Simulation summary

According to DFT-PBEsol, Ca2Co2CuO5 [Amm2] (remark: another spin order may be lower) has a net moment of 3.39 μB/formula unit.